Computed values

We ran r²SCAN on LaCuSnSe2S (space group Cmcm) and found that its average partial charge on lanthanum by Bader partitioning is 1.81 e, its average partial charge on copper by Bader partitioning is 0.34 e, its average partial charge on tin by Bader partitioning is 1.05 e, its average partial charge on selenium by Bader partitioning is -1.03 e and its average partial charge on sulfur by Bader partitioning is -1.15 e.
When intermetallic HfPtAl2 (space group Cmcm) is calculated with r²SCAN, the average partial charge on hafnium by Bader partitioning is 1.52 e, the average partial charge on platinum by Bader partitioning is -3.90 e and the average partial charge on aluminum by Bader partitioning is 1.19 e.
When Bi3AsO7 (space group C2221) is calculated with r²SCAN, the average partial charge on bismuth by Bader partitioning is 1.99 e, the average partial charge on arsenic by Bader partitioning is 2.79 e and the average partial charge on oxygen by Bader partitioning is -1.25 e.
When nickel germanide (Ni3Ge) (space group P63/mmc) is calculated with r²SCAN, the average partial charge on nickel by Bader partitioning is -0.06 e and the average partial charge on germanium by Bader partitioning is 0.18 e.
When lead tantalum selenide (PbTaSe2) (space group P-6m2) is calculated with r²SCAN, the average partial charge on lead by Bader partitioning is 0.43 e, the average partial charge on tantalum by Bader partitioning is 1.51 e and the average partial charge on selenium by Bader partitioning is -0.97 e.
We ran r²SCAN on strontium bismuth vanadium oxide (Sr2Bi3V3O14) (space group P-1) and found that its average partial charge on strontium by Bader partitioning is 1.68 e, its average partial charge on bismuth by Bader partitioning is 2.01 e, its average partial charge on vanadium by Bader partitioning is 2.24 e and its average partial charge on oxygen by Bader partitioning is -1.15 e.
When RbY5Po8 (space group C2/m) is calculated with r2SCAN+rVV10, the average partial charge on rubidium by Bader partitioning is 0.84 e, the average partial charge on yttrium by Bader partitioning is 1.78 e and the average partial charge on polonium by Bader partitioning is -1.22 e.
We ran r²SCAN on intermetallic MnCo2 (space group I4/mmm) and found that its average partial charge on manganese by Bader partitioning is 0.45 e and its average partial charge on cobalt by Bader partitioning is -0.22 e.
We ran r2SCAN+rVV10 on Sc2Te3 (space group R-3m) and found that its average partial charge on scandium by Bader partitioning is 1.67 e and its average partial charge on tellurium by Bader partitioning is -1.11 e.
We ran r²SCAN on intermetallic ZrAu4In (space group Cmmm) and found that its average partial charge on zirconium by Bader partitioning is 1.83 e, its average partial charge on gold by Bader partitioning is -0.67 e and its average partial charge on indium by Bader partitioning is 0.87 e.
When silver thorium bromide (Ag6ThBr12) (space group R-3) is calculated with r2SCAN+rVV10, the average partial charge on silver by Bader partitioning is 0.59 e, the average partial charge on thorium by Bader partitioning is 2.44 e and the average partial charge on bromine by Bader partitioning is -0.50 e.
We ran r2SCAN+rVV10 on barium lead protactinium sulfide (Ba2PbPaS6) (space group P21/c) and found that its average partial charge on barium by Bader partitioning is 1.53 e, its average partial charge on lead by Bader partitioning is 1.20 e, its average partial charge on protactinium by Bader partitioning is 2.30 e and its average partial charge on sulfur by Bader partitioning is -1.09 e.
When Mg2CrRh5B2 (space group P4/mbm) is calculated with r²SCAN, the average partial charge on magnesium by Bader partitioning is 1.63 e, the average partial charge on chromium by Bader partitioning is 0.85 e, the average partial charge on rhodium by Bader partitioning is -0.82 e and the average partial charge on boron by Bader partitioning is -0.01 e.
When Ca4Ir (space group I41/amd) is calculated with r²SCAN, the average partial charge on iridium by Bader partitioning is -3.51 e.
When copper mercury indium telluride (CuHgInTe3) (space group Cm) is calculated with r2SCAN+rVV10, the average partial charge on copper by Bader partitioning is 0.22 e, the average partial charge on mercury by Bader partitioning is 0.15 e, the average partial charge on indium by Bader partitioning is 0.80 e and the average partial charge on tellurium by Bader partitioning is -0.39 e.
When Na3VO3S (space group R3c) is calculated with r²SCAN, the average partial charge on sodium by Bader partitioning is 0.88 e, the average partial charge on vanadium by Bader partitioning is 2.08 e, the average partial charge on oxygen by Bader partitioning is -1.17 e and the average partial charge on sulfur by Bader partitioning is -1.23 e.
When KB5O7(OH)2 (space group P21/c) is calculated with r²SCAN, the average partial charge on potassium by Bader partitioning is 0.91 e, the average partial charge on hydrogen by Bader partitioning is 0.64 e, the average partial charge on boron by Bader partitioning is 2.43 e and the average partial charge on oxygen by Bader partitioning is -1.59 e.
When thallium(I) hydroxide (space group P21) is calculated with r2SCAN+rVV10, the average partial charge on thallium by Bader partitioning is 0.66 e, the average partial charge on oxygen by Bader partitioning is -1.19 e and the average partial charge on hydrogen by Bader partitioning is 0.53 e.
When intermetallic TiPdCuZn (space group F-43m) is calculated with r²SCAN, the average partial charge on titanium by Bader partitioning is 1.47 e, the average partial charge on palladium by Bader partitioning is -1.12 e, the average partial charge on copper by Bader partitioning is -0.46 e and the average partial charge on zinc by Bader partitioning is 0.11 e.
When Ba2LaSbO6 (space group Fm-3m) is calculated with r²SCAN, the average partial charge on barium by Bader partitioning is 1.60 e, the average partial charge on lanthanum by Bader partitioning is 2.10 e, the average partial charge on antimony by Bader partitioning is 3.04 e and the average partial charge on oxygen by Bader partitioning is -1.39 e.
We ran r2SCAN+U+rVV10 on Cs2InTiI6 (space group C2/m) and found that its average partial charge on cesium by Bader partitioning is 0.85 e, its average partial charge on indium by Bader partitioning is 0.68 e, its average partial charge on titanium by Bader partitioning is 1.63 e and its average partial charge on iodine by Bader partitioning is -0.67 e.
We ran r²SCAN on calcium rhodium arsenide (Ca3Rh2As3) (space group Cmcm) and found that its average partial charge on calcium by Bader partitioning is 1.38 e, its average partial charge on rhodium by Bader partitioning is -0.75 e and its average partial charge on arsenic by Bader partitioning is -0.88 e.
We ran r²SCAN on hafnium molybdenum iron boride (Hf2MoFe5B2) (space group P4/mbm) and found that its average partial charge on hafnium by Bader partitioning is 1.60 e, its average partial charge on molybdenum by Bader partitioning is 0.25 e, its average partial charge on iron by Bader partitioning is -0.37 e and its average partial charge on boron by Bader partitioning is -0.80 e.
We ran r2SCAN+rVV10 on C21H18Si (space group P-1) and found that its average partial charge on silicon by Bader partitioning is 2.91 e.